First-principles data

* SnMnCs2Te4 (space group Fddd): DFT (r2SCAN) (remark: other calculations of this phase find no net moment) magnetic moment 5.00 μB per formula unit